Calculated properties

According to r2SCAN meta-GGA, Co2 N3 Ti3 Zn1 in P4/mmm has a conventional cell volume (Z = 1) of 91.98 Å³ and a volume per atom of 10.22 Å³.
According to PBE+D3, Ga6 In1 P2 Sb5 in R3m has a conventional cell volume (hexagonal axes, 42 atoms) of 1172 Å³.
At the GGA-PBEsol level, W2Nb3C5 in R-3m shows a conventional cell volume (hexagonal axes) of 320.9 Å³, a number of atoms in the cell of 30 and a volume per atom of 10.70 Å³.
According to PET-OMat-S (machine-learned potential), Ba1 Ni1 O1 Se1 in Cmcm has a conventional cell volume (16 atoms) of 342.6 Å³.
According to r2SCAN meta-GGA, Ag1 Mn3 Zn2 in Cmmm has a conventional cell volume (Z = 2) of 181.2 Å³.
At the MACE-MPA-0 (machine-learned potential) level, CaSrHf2O6 in Pmm2 shows a conventional cell volume of 141.9 Å³, a number of formula units Z of 1 and a volume per atom of 14.19 Å³.
At the r2SCAN meta-GGA level, MgTiAgTl in F-43m shows a conventional cell volume (16 atoms) of 306.5 Å³.
According to optPBE-vdW, TiTa2Nb3N6 in P3m1 has a conventional cell volume (Z = 1) of 130.4 Å³ and a volume per atom of 10.86 Å³.